Simulation summary

Gd<sub>2</sub>Mn<sub>12</sub>Co<sub>5</sub> in #166 by PBE+U => volume of the conventional unit cell (hexagonal axes) 758.1 Å³, number of atoms in the cell 57
NaLi<sub>3</sub>S<sub>2</sub> in #26 by r2SCAN+rVV10 => unit-cell volume 190.0 Å³, number of formula units Z 2
Ba<sub>5</sub>Mn<sub>5</sub>O<sub>13</sub> in #83 by PBEsol => conventional cell volume (Z = 1) 305.5 Å³
vanadium disulfide (VS<sub>2</sub>) in #187 by r2SCAN+rVV10 => volume of the unit cell (Z = 1) 57.51 Å³